First-principles data

We ran r²SCAN on NiSnSr (space group P21/c) and found that its unit cell volume is 298.7 Å³ and its number of formula units Z is 4.
When GaAlBP3 (space group P3m1) is calculated with AM05, the unit cell volume is 103.9 Å³ and the number of formula units Z is 1.